Q: What does DFT-r2SCAN give for trigonal C₆FeN₆Ni₂ [P3̄1m, No. 162]?
A: The volume of the conventional unit cell is 182.7 Å³, the number of formula units Z is 1 and the volume per atom is 12.18 Å³.

Task: estimate the r2SCAN+rVV10 result for trigonal SSb₂ [P3̄m1, No. 164].
Answer: volume of the conventional unit cell (9 atoms) 246.7 Å³

Task: estimate the DFT-r2SCAN result for orthorhombic La₂NiSn₃ [Pmm2, No. 25].
Answer: volume of the conventional unit cell (Z = 1) 162.8 Å³

Q: What does DFT-r2SCAN give for cubic CdLu₂O₄ [Fd3̄m, No. 227]?
A: The volume of the conventional unit cell is 818.7 Å³ and the number of atoms in the cell is 56.

Q: What does DFT-r2SCAN give for NaAgF2 [P3m1]?
A: The volume of the conventional unit cell (Z = 1) is 56.20 Å³.

Q: What does DFT-r2SCAN give for Rh3Al4 [R-3m]?
A: The volume of the conventional unit cell (hexagonal axes, Z = 3) is 306.8 Å³ and the volume per atom is 14.61 Å³.

Q: What does DFT-PBEsol give for orthorhombic K₂MnS₂ [Ibam, No. 72]?
A: The volume of the conventional unit cell (Z = 4) is 524.4 Å³ and the volume per atom is 26.22 Å³.

Task: estimate the r2SCAN50 result for Cs2HgPbCl6 [Fm-3m].
Answer: volume of the conventional unit cell 1300 Å³ and number of atoms in the cell 40

Q: What does DFT-r2SCAN give for monoclinic CoFe₂Li₃O₆ [C2/m, No. 12]?
A: The volume of the conventional unit cell (24 atoms) is 208.6 Å³.

Task: estimate the HSEsol result for orthorhombic CsCuHgS₄Si [I2₁2₁2₁, No. 24].
Answer: volume of the conventional unit cell (Z = 4) 911.0 Å³

Q: What does optB88-vdW give for tetragonal Al₂NbNi₉ [P4/mmm, No. 123]?
A: The volume of the conventional unit cell is 140.5 Å³ and the number of atoms in the cell is 12.

Q: What does PET-OMat-S (machine-learned potential) give for trigonal dititanium carbide [R3̄m, No. 166]?
A: The volume of the conventional unit cell (hexagonal axes, Z = 3) is 119.9 Å³.

Task: estimate the DFT-PBEsol result for Ru [Fm-3m].
Answer: volume of the conventional unit cell (4 atoms) 53.50 Å³ and volume per atom 13.38 Å³

Q: What does vdW-DF give for tetragonal Ga₂S₆Sr₃ [I4/mmm, No. 139]?
A: The volume of the conventional unit cell (22 atoms) is 568.0 Å³.

Q: What does r2SCAN+U give for monoclinic BaFe₄O₇Y [P2₁, No. 4]?
A: The volume of the conventional unit cell is 361.7 Å³, the number of formula units Z is 2 and the volume per atom is 13.91 Å³.

Task: estimate the DFT-r2SCAN result for trigonal NiF₃ (nickel trifluoride) [P312, No. 149].
Answer: volume of the conventional unit cell (8 atoms) 102.2 Å³ and volume per atom 12.77 Å³